Computed values

1. HfVO3 [Pna2_1, no. 33]: r2SCAN+U maximum local moment m_max 2.15 μ_B, saturation magnetisation μ_0M_s 0.00 T, E(lowest non-FM order) − E(FM) -17 meV per magnetic atom
2. HAsTeO5 [P2_1/c, no. 14]: r2SCAN+rVV10 exfoliation energy (E_exf) 24.4 meV/Å^2, E_exf 45 meV per atom, monolayer ionization energy 8.04 eV
3. Cd2Zn3Te2O3 [P1]: HSE06 mean atomic volume 19 Å3/atom
4. MgSe [Pm-3n]: r2SCAN+rVV10 ratio of bulk to shear moduli (K/G) 4.26, longitudinal speed of sound 4.44 km s⁻¹, transverse sound velocity 1.88 km s⁻¹, average acoustic velocity 2.12 km s⁻¹, T_Debye 199 K, minimal lattice thermal conductivity (k_min) 0.45 W/m-K